Calculations on Ti2VIr (P42/mmc) with r2SCAN meta-GGA yield a width of hyperbolic range of 0.00 eV and a mean interband ε2 from 800 to 2500 nm of 51.
Calculations on SmCuO2 (R-3m) (at 600 K) with r2SCAN meta-GGA yield a frequency below which heat is carried (50%) of 42 cm-1 and a frequency below which heat is carried (90%) of 145 cm-1.
Calculations on Ba$_3$SrPd (Pmn2$_1$) with r2SCAN+rVV10 yield an exfoliation energy of 42.8 meV/Å², an exfoliation energy of 282 meV/atom, a layer states at Fermi level of 0.65 per eV per atom, a layer work function of 2.46 eV and a layer net moment of 0.32 μB per formula unit.
Calculations on cadmium gallium oxide (Pnma) with HSE06 with spin-orbit coupling where it matters, over all directions yield a mean electron effective mass of 0.23 electron masses.
With r2SCAN meta-GGA, we obtain for Mn$_2$Ge (Pnma) a net magnetic moment of 0.0 μB per atom.
With r2SCAN+rVV10, we obtain for amorphous Ge39Sb16Te45 (remark: a learned potential made the glass) a density of 5.597 g/cm³, a Young's modulus of 27.966 GPa, a mean coordination of 3.037, a mean bond length of 2.725 Å and a formation energy of 0.068 eV/atom.
Calculations on La$_2$CoIr (Amm2) with r2SCAN meta-GGA yield a field gradient Vzz (Co) of 1.35 ×10²¹ V/m², a quadrupole coupling size (Co) of 13.7 MHz and a highest NQR line (Co) of 2.79 MHz.
Calculations on MoAg$_2$ (Immm) with r2SCAN+D3(BJ) (remark: doubtful) yield a largest spin moment on one atom of 0.991 μB.
With G0W0 with the Wannier-Mott model (from r2SCAN), we obtain for 3C-SiC (F-43m) (remark: with the binding by the Wannier-Mott model) an energy of the lowest direct exciton by G0W0 and the Bethe-Salpeter equation of 5.95 eV.
With r2SCAN meta-GGA, we obtain for MgPt$_2$Al (Fm$\bar{3}$m) a states at Fermi level with spin-orbit coupling of 0.39 per eV per atom and a cohesive energy with spin-orbit coupling of 4.83 eV/atom.
With r2SCAN with spin–orbit coupling, we obtain for holes in pyrite-type iron diselenide (remark: The undoped crystal's own electrons and holes change the coefficient by 10 μV/K or more up to 10¹⁸ per cm³ at 300 K, up to 10²⁰ at 600 K and up to 10²¹ at 900 K, and the second set's often at heavier doping and lower temperature too. Those values, of which some even have their sign reversed, hang on the gap, and on giving electrons and holes the same relaxation time. r2SCAN usually makes a gap too narrow. HSE06 gives these bands a gap of 1.55 eV; The holes are so heavy that they may hop rather than move in bands, which the calculation assumes) a Seebeck coefficient at 900 K (doping 1e+18 per cm³) of -204 μV/K, a Seebeck coefficient at 900 K (doping 1e+19 per cm³) of -206 μV/K, a Seebeck coefficient at 900 K (doping 1e+20 per cm³) of -93 μV/K and a Seebeck coefficient at 900 K (doping 1e+21 per cm³) of 332 μV/K.
With r2SCAN+rVV10, we obtain for CdIBr$_2$ (P$\bar{1}$) an electron mass within layers of 0.61 m_e, an electron density of states mass of 1.8 m_e, an effective density of conduction states at 300 K of 6.3e+19 per cm³, a distance to the next conduction band of 2.20 eV, a hole mass of 2.8 m_e and a hole mass within layers of 1.9 m_e.